Formula  Symmetry  Case  Functional  Remark  Result
MgB12C2  Imma  (010) slab, outermost layer a half layer of Mg, subsurface BC  r²SCAN  -  surface energy 2.81 J/m²
NaBC6H3F5  P21  electrons  HSE06 + spin-orbit coupling  -  highest power factor over relaxation time (300 K) 3.3 ×10¹⁰ W/(m K² s); highest power factor over relaxation time (600 K) 7.9 ×10¹⁰ W/(m K² s); highest power factor over relaxation time (900 K) 12 ×10¹⁰ W/(m K² s)
a-(SnO2)0.739(In2O3)0.087(ZnO)0.174  -  -  r²SCAN+rVV10  a learned potential made the glass  electronic dielectric constant 4.31; static dielectric constant 14.7
TiRb3F6  P-1  -  HSE06  -  calculated least direct gap 3.36 eV